Simulation summary

LDA predicts that Al3B2As5 in R3m (-2.4% biaxial strain in the (10-10) plane) has a calculated band gap of 0.40 eV.

r2SCAN+rVV10 predicts that amorphous (Nb0.5Ta0.5)2O5 (remark: a learned potential made the glass) has a Cahill-Pohl minimum thermal conductivity at 300 K of 0.78 W/(m K), a Cahill-Pohl minimum thermal conductivity at high temperature of 0.84 W/(m K), a longitudinal speed of sound of 4.24 km/s and a transverse speed of sound of 2.38 km/s.

GGA-PBEsol gives Ga7NAs6 in R3m an energy of formation of -0.21 eV per atom.

r²SCAN predicts that Co8RhSe8 in Fm-3m has a shear modulus of 51.8 GPa, a Young's modulus of 125 GPa, a Poisson ratio of 0.21, a density of 6.94 g/cm³, a hydrostatic bulk modulus of 71.9 GPa and a universal anisotropy index of 0.16.

r²SCAN gives Y2Pd4InAl in P-3m1 a permittivity at 633 nm (ε1) of -6.7 and a permittivity at 633 nm (ε2) of 8.6.

r2SCAN+rVV10 predicts that Zr5Si3 (10-10) on top of cubic ZnS (110) (remark: this method failed a lab check: work of separation) has a work of separation of 2.34 J/m².

r2SCAN+U+rVV10 gives MgNiCo5O12 in P1 an energy above hull of 139 meV/atom and a density of 5.11 g/cm³.

r²SCAN predicts that USbS in P4/nmm has an interband ε2 (3 eV) of 8.5 and an interband ε2 (5 eV) of 9.8.

r2SCAN+rVV10 gives Pt(SO4)2 in C2/m an elastic constant (C11) of 24.2 GPa, an elastic constant (C12) of 14.8 GPa, an elastic constant (C13) of 11.9 GPa, an elastic constant (C22) of 20.1 GPa, an elastic constant (C23) of 18.2 GPa and an elastic constant (C33) of 127 GPa.

r2SCAN+rVV10 gives P42/mnm MgTa2O6(100) on P42/ncm AuBr(001) a work of separation of 0.178 J/m², a shortest distance across of 2.89 Å and an interface dipole of 0.0902 eV.

HSE06 gives diffusion of interstitial Be in tetragonal SrTiO3 (q = +2) (remark: this method missed its lab check) a migration barrier (in all three dimensions) of 1.31 eV.

r²SCAN gives In3NAs2 in I-4m2 a density of 5.994 g/cm³, a mean distance to the nearest neighbour of 2.437 Å, a lattice constant a of 4.073 Å, a lattice constant c of 16.98 Å and a mean distance from the N site to its 4 nearest neighbours of 2.281 Å.

r²SCAN gives CaGe4O9 in C2 (at 300 K) a median speed (heat carriers along the best direction) of 2.7 km/s and a median lifetime (heat carriers along the best direction) of 6.4 ps.

r2SCAN+rVV10 gives a disordered solid solution of PbxRh1−xSe (x = 0.733) in Fm-3m (remark: The cell didn't keep the structure that is given, since its atoms moved up to 1.4 Å from their sites and it was strained by 7%, so its values are those of a distorted form) a mixing energy of 74.4 meV/atom, an interaction parameter of 0.760 eV per shared site, a net spin moment of 0.03 μB/atom, a density of 8.33 g/cm³ and a volume above Vegard's law of 2.6 %.

r2SCAN with HSE06 band edges gives a vacant P site in chalcopyrite InGaP2 (in the growth that favours it most) a formation energy with Fermi level at valence band top (charge +3) of 1.18 eV, a formation energy with Fermi level at valence band top (charge +2) of 1.32 eV, a formation energy with Fermi level at valence band top (charge +1) of 1.14 eV, a formation energy with Fermi level at valence band top (charge 0) of 2.44 eV, a formation energy with Fermi level at valence band top (charge -1) of 3.78 eV and a formation energy with Fermi level at valence band top (charge -2) of 5.53 eV.

r2SCAN+D4 gives orthorhombic ZnSb in Pbca an elastic constant C33 of 104 GPa, an elastic constant C44 of 23.2 GPa and an elastic constant C66 of 38.8 GPa.

r²SCAN gives W3MoO12 in I4mm an energy of formation of -2.25 eV per atom.

r2SCAN with HSE06 band edges predicts that Li incorporated on the Zn sublattice in BeZnSi2P4 in I-4 (in the growth that favours it most) has a formation energy with Fermi level in mid gap of 0.67 eV.

r²SCAN gives Sr2Pt4Ge3Sb in P-4m2 a permittivity at 633 nm (ε1) of -7.5 and a permittivity at 633 nm (ε2) of 15.

r2SCAN+rVV10 gives C6H8CdI2N4 in C2/c an electron density of states mass of 4.5 m_e, an effective density of conduction states at 300 K of 2.4e+20 per cm³, a distance to the next conduction band of 0.00 eV, a hole mass of 0.94 m_e, a hole density of states mass of 3.5 m_e and an effective density of valence states at 300 K of 1.6e+20 per cm³.

HSE06 predicts that Ta3Pd in Cmmm has a calculated band gap of 0.00 eV.

vdW-DF-cx gives zinc blende BAs a lattice constant a of 4.783 Å. Measurements on BAs (F-43m) find a = 4.777 Å.

r2SCAN+SOC gives PbSn in R-3m (-3% uniaxial strain along [1-100]) a calculated band gap of 0.00 eV.

r2SCAN with HSE06's shift predicts that amorphous germanium-antimony-tellurium-selenium (31 at.% Ge, 23 at.% Sb, 24 at.% Te and 22 at.% Se) (remark: a learned potential made the glass) has a refractive index at 1550 nm of 4.515.

r2SCAN+rVV10 predicts that Lu2CI2 in P-3m1 has an energy of formation of -1.17 eV per atom.

G0W0@r2SCAN, with spin-orbit coupling where it matters, at 300 K predicts that Au2SnO3 in P2_12_12_1 has a density-of-states mass of the electrons by G0W0 of 1.13 mₑ.

r²SCAN gives an Al3Ga gate on HfSiO4 (remark: a learned potential made the glass; this method failed a lab check: effective work function on HfO₂) an effective work function of 4.024 eV.

r²SCAN gives ZrNi2Pt in Cmcm a shear modulus of 80.4 GPa, a Young's modulus of 213 GPa, a Poisson ratio of 0.33, a density of 11.9 g/cm³, a hydrostatic bulk modulus of 204 GPa and a universal anisotropy index of 0.26.

r²SCAN gives Hf5P6 in C2/m an absorption of a small sphere in water (400 to 700 nm) of 14 μm²/μm³ and an absorption of a small sphere in water (700 to 1350 nm) of 9.9 μm²/μm³.

HSE06 predicts that a (001)-oriented surface of Ca2Al2SiO7 in P2_1 (top layer O, then CaSiO, from the bulk band edges) has a surface ionization energy of 8.78 eV.

r2SCAN+rVV10 gives a (001)-oriented surface of AgMg2InSe4 in Cm (top layer Mg, then Se and, on the other side, top layer Ag, then Se) a mean surface energy of 0.52 J/m² and a mean tensile surface stress averaged over directions of 0.3 N/m.

GGA-PBEsol gives BaRuPb2O6 in R-3 (on the lattice of CaRuPb2O6) (remark: doubtful) a lowest optical phonon at the zone centre (negative if imaginary) of 80.02 cm⁻¹.